Calculated properties

crystal, symmetry, method, isochoric heat capacity (50 K) [J/(mol K)], isochoric heat capacity (100 K) [J/(mol K)], isochoric heat capacity (200 K) [J/(mol K)], isochoric heat capacity (298 K) [J/(mol K)], isochoric heat capacity (600 K) [J/(mol K)], isochoric heat capacity (1000 K) [J/(mol K)], experimental value
RhAsTe, P213, r2SCAN, 15.9, 44.4, 64.8, 69.9, 73.5, 74.4, -
MgMo2O4, #227, r²SCAN+U, 14.7, 44.1, 100.8, 131.6, 161.7, 170.1, -
C10H22MgO2, #15, r²SCAN+rVV10, 66, 133, 217, 287, 486, 640, -
InSbSe, Pm, r²SCAN+rVV10, 33.9, 56.4, 69.0, 72.0, 74.1, 74.7, -
MgGaF6, #225, r2SCAN, 42.4, 95.2, 148.0, 170.4, 191.2, 196.0, -
V2O5, #12, r²SCAN+rVV10, 17.5, 49.7, 97.3, 123.9, 156.1, 167.3, V2O5 (Pmmn): heat capacity = 132.7 J/(mol K) (298.15 K)
YCr2Si2, #139, r2SCAN, 18.0, 57.0, 97.0, 110.5, 121.0, 123.5, -
Mn2Ge3O8, #12, r²SCAN+U, 23, 81, 178, 235, 296, 313, -
ordered FeSe0.5S1.5, #6, r2SCAN, 4.2, 23.1, 51.9, 63.0, 71.7, 73.5, -
Cu3POSe3, #8, r2SCAN, 67.2, 121.6, 164.8, 179.2, 192.8, 196.8, -
MgZnPdO4, #74, r2SCAN, 13.3, 42.0, 95.9, 128.1, 160.3, 169.4, -
BaMo2O4(PO4)2, P21/c, r2SCAN, 53, 126, 224, 286, 371, 403, -